[r2SCAN] BeCaAsF [P4/nmm]: average Bader volume of Ca = 12.3 Å³, average Bader volume of Be = 2.6 Å³, average Bader volume of As = 34.3 Å³, average Bader volume of F = 12.8 Å³
[r2SCAN] manganese rhodium silicide (MnRhSi) [Pnma]: average Bader volume of Mn = 11.2 Å³, average Bader volume of Rh = 18.3 Å³, average Bader volume of Si = 12.2 Å³
[r2SCAN] cerium ruthenium silicide (CeRuSi) [P4/nmm]: average Bader volume of Ce = 24.0 Å³, average Bader volume of Ru = 18.2 Å³, average Bader volume of Si = 19.0 Å³
[r2SCAN] TiFe2Al5 [I4/mmm]: average Bader volume of Ti = 12.1 Å³, average Bader volume of Fe = 16.8 Å³, average Bader volume of Al = 13.4 Å³
[r2SCAN] palladium indium iridium oxide (PdInIrO6) [P-31c]: average Bader volume of Pd = 10.8 Å³, average Bader volume of In = 12.1 Å³, average Bader volume of Ir = 11.2 Å³, average Bader volume of O = 11.7 Å³
[r2SCAN] TeO2 [C2]: average Bader volume of Te = 18.1 Å³, average Bader volume of O = 14.8 Å³
[r2SCAN] intermetallic NbCrPt2 [P4/mmm]: average Bader volume of Nb = 12.9 Å³, average Bader volume of Cr = 10.6 Å³, average Bader volume of Pt = 18.7 Å³
[r2SCAN] SrSbO2Br [Cmcm]: average Bader volume of Sr = 17.9 Å³, average Bader volume of Sb = 19.3 Å³, average Bader volume of O = 14.4 Å³, average Bader volume of Br = 34.6 Å³
[r2SCAN] intermetallic Ta3WMo2 [P4/mmm]: average Bader volume of Ta = 15.2 Å³, average Bader volume of W = 19.0 Å³, average Bader volume of Mo = 17.7 Å³
[r²SCAN+rVV10] YK3Sb2Te6 [C2/m]: average Bader volume of K = 22.6 Å³, average Bader volume of Y = 16.8 Å³, average Bader volume of Sb = 25.1 Å³, average Bader volume of Te = 47.8 Å³
[r2SCAN] intermetallic Fe4Rh3Ir [Pmmm]: average Bader volume of Fe = 10.1 Å³, average Bader volume of Rh = 16.3 Å³, average Bader volume of Ir = 18.4 Å³
[r2SCAN] zirconium chromium silicide (Zr6CrSi2) [P-62m]: average Bader volume of Zr = 17.5 Å³, average Bader volume of Cr = 22.7 Å³, average Bader volume of Si = 25.9 Å³